At the r2SCAN shifted to the HSE06 gap level, calcium metagermanate wollastonite (#2) shows a refractive index in the long-wavelength limit of 1.69, an optical permittivity ε_opt of 2.86, an index of refraction at 589 nm of 1.71, a long-wavelength Δn of 0.046, a double refraction for 589 nm light of 0.048 and a V-number of 50.
At the r2SCAN+rVV10 shifted to the HSE06 gap level, UCaK₂Te₄ (#10) shows a refractive index in the long-wavelength limit of 2.35, an optical permittivity ε_opt of 5.53, an index of refraction at 589 nm of 2.59, a long-wavelength Δn of 0.181, a double refraction for 589 nm light of 0.326 and an absorption threshold for vertical transitions at α = 1 μm⁻¹ of 2.18 eV.
According to r2SCAN+rVV10 shifted to the HSE06 gap, YSr₂TlCl₈ (#10) has a refractive index in the long-wavelength limit of 1.73, an optical permittivity ε_opt of 2.98, an index of refraction at 589 nm of 1.76, a long-wavelength Δn of 0.041, a double refraction for 589 nm light of 0.045 and a V-number of 35.
According to r2SCAN+rVV10 shifted to the HSE06 gap, WTaTeSe₃ (#6) has a refractive index in the long-wavelength limit of 5.12, an optical permittivity ε_opt of 26.2, an index of refraction at 589 nm of 3.54, a long-wavelength Δn of 2.371, a double refraction for 589 nm light of 0.902 and an absorption threshold for vertical transitions at α = 1 μm⁻¹ of 0.64 eV.
According to r2SCAN+rVV10 shifted to the HSE06 gap, TmCe₂K₃S₆ (#12) has a refractive index in the long-wavelength limit of 2.01, an optical permittivity ε_opt of 4.02, an index of refraction at 589 nm of 2.06, a long-wavelength Δn of 0.097, a double refraction for 589 nm light of 0.114 and a V-number of 24.
At the r2SCAN+rVV10 shifted to the HSE06 gap level, C₈H₈ClNO (#9) shows a refractive index in the long-wavelength limit of 1.76, an optical permittivity ε_opt of 3.09, an index of refraction at 589 nm of 1.80, a long-wavelength Δn of 0.227, a double refraction for 589 nm light of 0.251 and a V-number of 22.
According to r2SCAN+rVV10 shifted to the HSE06 gap, H₆O₂ZrF₆ (#15) has a refractive index in the long-wavelength limit of 1.49, an optical permittivity ε_opt of 2.21, an index of refraction at 589 nm of 1.49, a long-wavelength Δn of 0.058, a double refraction for 589 nm light of 0.059 and a V-number of 90.
According to r2SCAN shifted to the HSE06 gap, Ca₃SiH₂ (#63) has a refractive index in the long-wavelength limit of 3.22, an optical permittivity ε_opt of 10.3, an index of refraction at 589 nm of 4.64, a long-wavelength Δn of 0.198, a double refraction for 589 nm light of 1.193 and an absorption threshold for vertical transitions at α = 1 μm⁻¹ of 1.28 eV.